Simulation summary

r2SCAN+rVV10 with HSE06 band edges run on tungstenite (tungsten disulfide) (space group P6₃/mmc), Sb atom occupying a W lattice site (SbW) (remark: further charges may be stable) finished: unpaired electron count at charge 0 = 1, unpaired electron count at charge -1 = 0.00, unpaired electron count at charge -2 = 1
MS0 run on In₃BP₄ (space group P4̄m2) (remark: doubtful) finished: CBM effective mass = 0.18 mₑ
HSEsol run on Mn3Co2 (space group C2/c) finished: average DOS within approximately ±0.2 eV of the Fermi level = 0.854 states/eV per atom
r2SCAN meta-GGA run on YMgAu6 (space group C2/m) finished: mean interband ε″ (800–2500 nm) = 45